triclinic RhSi3As2 [P1, triclinic] by DFT-r2SCAN → CBM effective mass 0.29 mₑ